First-principles data

[diffusion Monte Carlo on cohesion (with LDA's fixed nodes)] NaAlTe2 [I4/mcm]: diffusion Monte Carlo cohesive energy = 3.20 eV/atom
[r2SCAN+rVV10 with HSE06 band edges] Na2SiO2(OH)2·4H2O [P-1], Al on Si's site: ZPL of the conduction-band-to-defect transition (initial charge state 0) = 4.00 eV, relaxation energy for electron capture in charge state 0 = 1.46 eV, average phonon energy for electron capture in charge state 0 = 164 meV, configuration-coordinate crossing-point barrier for electron capture by the 0 charge state = 1.10 eV, luminescence peak if a centre of charge 0 captures an electron radiatively = 2.54 eV, emission linewidth at 300 K for electron capture by the 0 charge state = 1.16 eV
[r2SCAN+U] MgTi11O20 [Cm]: bulk modulus divided by modulus of rigidity = 2.63, longitudinal wave speed cL = 8.28 km/s, shear-wave speed cs = 4.16 km/s, average elastic wave velocity vm = 4.67 km/s, Debye temperature = 611 K, minimal lattice thermal conductivity (k_min) = 1.8 W m⁻¹ K⁻¹
[DFT-r2SCAN] Pd5S2 [C2/c]: average atomic basin volume of palladium from Bader analysis = 15.6 Å3, average atomic basin volume of sulfur from Bader analysis = 14.4 Å3
[DFT-HSE06] NaAg2InCl6 [R3]: computed E_gap = 3.5 eV
[r2SCAN+rVV10 shifted to the HSE06 gap] YAuSnTe3 [P21/m]: computed energy difference ΔE (absorption onset minus band gap) = 0.40 eV, direct absorption onset at α = 10 μm⁻¹ = 1.90 eV, direct contribution to the absorption coefficient at 589 nm = 29 per μm, ideal solar cell efficiency for a 0.5 μm thick absorber with direct absorption only = 20.5 %
[r2SCAN+rVV10] orthorhombic PtSi(100)/rock-salt MgO(100) interface: shortest nearest-neighbour distance across the interface = 1.77 Å, interface dipole (ID) = 2.95 eV
[r2SCAN+rVV10] Cu2ZnSnTe2Se2 [P1]: formation energy per atom = -0.3 eV/atom
[r2SCAN+rVV10] TaN(10-10) (P-6m2)/cubic TiW(100) [bcc (100)] interface: separation work = 3.34 J/m2, shortest nearest-neighbour distance across the interface = 1.93 Å, contact potential difference = 1.74 eV
[DFT-r2SCAN] CaRh4Ga2Si [R-3m]: average Bader charge of Ca = 1.33 e, average Bader charge of Rh = -0.82 e, average Bader charge of Ga = 0.41 e, average Bader charge of Si = 1.13 e
[r2SCAN+rVV10] Na2C6O6S2Cl4·2H2O [P21/c]: E(VB) − E(VB−1) = 0.35 eV
[r2SCAN+rVV10] YPd3Al2 [Imma]: cell volume per atom = 17 Å³ per atom
[DFT-r2SCAN] Ti2Mn3Fe [R-3m]: unscreened Drude plasma energy = 2.97 eV, ħω of the lowest plasmon = 9.89 eV, −ε′/ε″ (633 nm) = 0.09, opaque-surface solar absorptance α_sol = 38 %, visible transmittance T_vis at a film thickness of 10 nm = 16 %, hyperbolic spectral bandwidth Δ(ħω) = 0.00 eV
[DFT-r2SCAN] BaAg2Se2 [I4/mmm]: isotropic shear modulus μ (Hill approximation) = 20.66 GPa, VRH-averaged elastic modulus E = 54.83 GPa, elastic modulus C11 = 92.27 GPa, elastic modulus C12 = 28.71 GPa, elastic modulus C13 = 36.62 GPa
[DFT-PBEsol] Ag2CuSn [Imm2]: lowest zone-centre optic mode frequency (negative when imaginary) = 88.65 cm⁻¹, phonon-limited basal-plane resistivity at 300 K = 8.208 μΩ-cm, c-axis electron-phonon resistivity at 300 K = 13.87 μΩ-cm, e-ph coupling constant = 0.332, mean free path le of conduction electrons at 300 K = 13.31 nm
[DFT-HSE06] C12H12F3NO3S [P1]: computed E_gap = 5.0 eV
[r2SCAN shifted to the HSE06 gap] BaNd2Mo4O16 [C2/c] (remark: 4f levels left out): direct absorption onset at α = 1 μm⁻¹ = 4.96 eV, computed energy difference ΔE (absorption onset minus band gap) = 0.11 eV, direct absorption onset at α = 10 μm⁻¹ = 5.16 eV, direct contribution to the absorption coefficient at 589 nm = 0.00 per μm, ideal solar cell efficiency for a 0.5 μm thick absorber with direct absorption only = 0.0 %
[AM05+SOC] Rb2CaMgSb2 [P-4m2]: computed minimum direct band gap = 1.122 eV
[SevenNet-0 (machine-learned potential)] La4SbS7 [P-4m2]: formation energy per atom = -1.7 eV/atom
[DFT-r2SCAN] BaPuTiO6 [P-31c]: E_hull = 79 meV per atom, cohesive energy per atom = 6.05 eV/atom, D_calc = 6.05 g/cm^3, E_form (SOC) = -3.095 eV/atom
[DFT-r2SCAN] Rb2PtF4 [P4/mmm]: average Bader charge of Rb = 0.91 e, average Bader charge of Pt = 1.00 e, average Bader charge of F = -0.70 e
[DFT-r2SCAN] BaCuMgSe3 [Cmcm]: G = 18.7 GPa, Young's modulus E = 49.5 GPa, Poisson's ratio ν = 0.32, D_calc = 5.27 g/cm^3, bulk modulus = 45.6 GPa, universal anisotropy factor AU = 1.1
[DFT-r2SCAN] La2Au6Al3 [R-3c]: DOS(EF) (with SOC) = 0.49 per eV per atom
[r2SCAN+U] Gd2CuPo2O6(SO4)2 [P-1]: average Bader charge of Gd = 2.28 e, average Bader charge of Cu = 1.22 e, average Bader charge of Po = 2.41 e, average Bader charge of S = 4.08 e, average Bader charge of O = -1.34 e
[DFT-r2SCAN] PrSbO4 [P21/c]: me* at 7° from c = 0.43 mₑ, conduction-band effective mass along b = 0.47 mₑ, effective mass of electrons at an angle of 7° to the normal of the (100) plane = 0.57 mₑ
[DFT-HSE06] AlN, Ge-for-Al substitution next to an Y-for-Al substitution (remark: the host may rearrange around Ge_Al–Y_Al(-1); the host may rearrange around Ge_Al–Y_Al(-2); some electrons of Ge_Al–Y_Al(-2) may be the host's own; a lower state of Ge_Al–Y_Al(-2) may be missing): (-1/-2) CTL above the VBM = 5.56 eV, (-1/-2) CTL below the CBM = 0.04 eV
[r2SCAN+rVV10] AgSbS3 [R-3]: S-site Vzz = -11.2 ×10²¹ V/m², EFG asymmetry (S) = 0.73, modulus of the sulfur nuclear quadrupole coupling e²Qq/h = 18.8 MHz, highest-frequency S NQR line = 10.2 MHz
[r2SCAN+rVV10] Cs2Pd2ThTe4 [C2/m]: imaginary dielectric function ε2 (interband only) at 3 eV = 6.0, imaginary dielectric function ε2 (interband only) at 5 eV = 6.2
[DFT-PBEsol] LiAg2TaSe4 [I-4], -4.5% uniaxial strain along [100]: strain energy = 3.793 meV per atom, axial stress under uniaxial loading (tensile positive) = -1.014 GPa
[DFT-r2SCAN] CaZn2Si2 [I4/mmm], (101) surface plane, terminated by a half layer of Ca, with Zn beneath: change in distance of the outermost Ca atoms from the slab midplane on relaxation = -0.34 Å
[DFT-HSE06] ordered Mg0.125Cd0.875Te [F-43m], Dy-for-Cd substitution, site multiplicity 4, Wyckoff letter b, coordinates 0.5, 0.5, 0.5 (remark: further charges may be stable; 4f levels left out): (+1/0) CTL above the VBM = 1.74 eV, (+1/0) CTL below the CBM = 0.02 eV
[DFT-r2SCAN] Ti2CoGa [P4/mmm]: cell volume per atom = 15 Å³ per atom